Cs5AuO2S (#123) by GGA-PBEsol → lowest optical phonon at the zone centre (negative if imaginary) 16.75 cm⁻¹, mean electronic relative permittivity 3.640, onset of strong absorption (10 per μm) 2.580 eV, reflectance at 589 nm 14.83 %, refractive index at 589 nm 2.251, extinction coefficient at 589 nm 0.060
lithium lead iodide (LiPbI3) (#11) by r²SCAN+rVV10 shifted to the HSE06 gap → refractive index at 589 nm (at 6° from a) 2.32, refractive index at 589 nm (nearly perpendicular to the ab plane) 2.38, refractive index at 589 nm (along b) 2.42
Ni3Pt on amorphous SiO2 by r²SCAN with HSE06 band edges (remark: a learned potential made the glass; doubtful) → hole barrier 4.718 eV
Zr2Fe3Ge (P63/mmc), neutral Zr vacancy, 36-atom cell by PBEsol+DMFT → largest lasting moment of a d shell in the paramagnet 1.257 μB, largest instantaneous moment of a d shell 2.126 μB
Lu2TiO5 (#15) by r²SCAN → gap slope with pressure 12.5 meV/GPa, calculated gap slope with log volume -2.00 eV, calculated least direct gap slope with log volume -2.51 eV, hydrostatic bulk modulus 160 GPa
Zr6CCl14 (#64) by r²SCAN → nearest neighbours (Zr–C) 2.24 Å, nearest neighbours (Zr–Cl) 2.50 Å
NbW (#65) by HSE → volume 16.6 Å³ per atom
Ni4PdAlP (P4/mmm) by r²SCAN → bulk modulus 201 GPa